Calculated properties

* cadmium chloride CdCl2 in R-3m, No. 166, 2D form, 1-layer slab: r2SCAN+D4 energy of cleavage 0.16 J m-2
* tungsten molybdenum selenide WMoSe4 in Pmmn, No. 59, 2D form, 2-layer slab: optB88-vdW energy of cleavage 0.42 J m-2
* Sb2Se2Te in R-3m, sheet, 3 layers: PBE+D3(BJ) energy of cleavage 0.43 J m-2
* hafnium zirconium titanium sulfide HfZrTiS6 in R3, No. 146, 2D form, 1-layer slab: PBE+D3(BJ) energy of cleavage 0.43 J m-2
* alpha-V2O5 in Pmmn, No. 59, 2D form, 1-layer slab: PBE+D3(BJ) energy of cleavage 0.41 J m-2
* SrSbSe2F in P4/nmm, No. 129, 2D form, 1-layer slab: r2SCAN+D3(BJ) energy of cleavage 0.51 J m-2
* tantalum tin selenide TaSnSe4 in P2/m, No. 10, 2D form, 1-layer slab: vdW-DF-C09 energy of cleavage 0.45 J m-2
* MoSeTe in P63mc, sheet, 1 layer: rev-vdW-DF2 energy of cleavage 0.40 J m-2
* SbGaSe2Te in C2/m, No. 12, 2D form, 2-layer slab: PBE+D3(BJ) (remark: doubtful: the cells may differ in a second way, such as a distortion that only some of them made, so their differences needn't come from the stated change) energy of cleavage 0.16 J m-2
* HfSnS2Se2 in P2/m, No. 10, 2D form, 2-layer slab: PBE+D3(BJ) energy of cleavage 0.37 J m-2
* Hf2ZrSe5Te in Cm, sheet, 1 layer: PBE+D3(BJ) energy of cleavage 0.43 J m-2
* ZrSeTe in P-3m1, No. 164, 2D form, 2-layer slab: DFT (LDA) energy of cleavage 0.24 J m-2
* W3MoS6Se2 in Cm, No. 8, 2D form, 2-layer slab: MACE-MPA-0+D3(BJ) (machine-learned potential) energy of cleavage 0.50 J m-2
* BN in P-6m2, No. 187, 2D form, 4-layer slab: rVV10 energy of cleavage 0.47 J m-2
* MnFeP2S6 in C2, No. 5, 2D form, 1-layer slab: rev-vdW-DF2 energy of cleavage 0.32 J m-2
* Sb2Te3 in Pnma, sheet, 2 layers: PBE+D4 energy of cleavage 0.54 J m-2
* 3R-NbS2 in R3m, sheet, 1 layer: PBE+D3(BJ) energy of cleavage 0.55 J m-2
* barium zirconium telluride BaZrTe6 in Amm2, No. 38, 2D form, 1-layer slab: PBE+D3(BJ) energy of cleavage 0.54 J m-2
* 3R-WS2 in R3m, No. 160, 2D form, 3-layer slab: PET-OMat-S+D3(BJ) (machine-learned potential) energy of cleavage 0.54 J m-2
* rhombohedral Bi2Se3, 2D form, 2-layer slab: MACE-MPA-0+D3(BJ) (machine-learned potential) energy of cleavage 0.37 J m-2
* CdI2-type PtO2, 2D form, 1-layer slab: r2SCAN+D3(BJ) energy of cleavage 0.46 J m-2
* WMo2S2Se4 in Cm, No. 8, 2D form, 1-layer slab: PBE+D3(BJ) energy of cleavage 0.55 J m-2
* Zn2NCl in P3m1, sheet, 4 layers: PBE+D3(BJ) energy of cleavage 0.40 J m-2
* In2TeSe in P3m1, No. 156, 2D form, 1-layer slab: DFT (LDA) energy of cleavage 0.17 J m-2